Computed values

formula & space group & functional & result \\
\hline
Cu3 K2 O12 Se4 & P$\bar{1}$, no. 2 & r2SCAN shifted to the HSE06 gap & long-wavelength refractive index 1.83; high-frequency relative permittivity 3.37; n(589 nm) 1.88; long-wavelength birefringence 0.142; birefringence at 589 nm 0.169; Abbe value 27 \\
Ba2 F6 Ni1 & P$\bar{3}$m1, no. 164 & r2SCAN+U shifted to the HSE06 gap & long-wavelength refractive index 1.60; high-frequency relative permittivity 2.55; n(589 nm) 1.61; long-wavelength birefringence 0.004; birefringence at 589 nm 0.005; Abbe value 84 \\
C$_{18}$H$_{10}$CuN$_4$O$_4$ & P$\bar{1}$, no. 2 & r2SCAN+rVV10 shifted to the HSE06 gap & long-wavelength refractive index 1.84; high-frequency relative permittivity 3.40; n(589 nm) 1.90; long-wavelength birefringence 0.426; birefringence at 589 nm 0.468; Abbe value 21 \\
C$_{13}$H$_{17}$BO$_3$ & P$\bar{1}$, no. 2 & r2SCAN+rVV10 shifted to the HSE06 gap & long-wavelength refractive index 1.65; high-frequency relative permittivity 2.73; n(589 nm) 1.68; long-wavelength birefringence 0.289; birefringence at 589 nm 0.331; Abbe value 28 \\
F7 Np1 Rb2 & C2/c, no. 15 & r2SCAN shifted to the HSE06 gap & long-wavelength refractive index 1.59; high-frequency relative permittivity 2.54; n(589 nm) 1.62; long-wavelength birefringence 0.056; birefringence at 589 nm 0.060; Abbe value 35 \\
F3 O2 V2 & P$\bar{1}$, no. 2 & r2SCAN+U shifted to the HSE06 gap & long-wavelength refractive index 2.19; high-frequency relative permittivity 4.78; n(589 nm) 2.67; long-wavelength birefringence 0.277; birefringence at 589 nm 0.734; lowest photon energy with direct absorption coefficient α$_{dir}$ ≥ 1 μm⁻¹ 2.17 eV \\
Br4 Cl2 Tl2 W1 & C2/m, no. 12 & r2SCAN+U+rVV10 shifted to the HSE06 gap & long-wavelength refractive index 2.28; high-frequency relative permittivity 5.20; n(589 nm) 2.61; long-wavelength birefringence 0.134; birefringence at 589 nm 0.482; lowest photon energy with direct absorption coefficient α$_{dir}$ ≥ 1 μm⁻¹ 2.10 eV \\
Ag3 Ba2 S6 U1 & C2/m, no. 12 & r2SCAN+rVV10 shifted to the HSE06 gap & long-wavelength refractive index 2.61; high-frequency relative permittivity 6.79; n(589 nm) 3.27; long-wavelength birefringence 0.116; birefringence at 589 nm 0.529; lowest photon energy with direct absorption coefficient α$_{dir}$ ≥ 1 μm⁻¹ 2.08 eV \\